formula, symmetry, method, remark, electron effective mass m* [mₑ]
Cs3TlK4S4, Pm, r²SCAN, doubtful, 1.58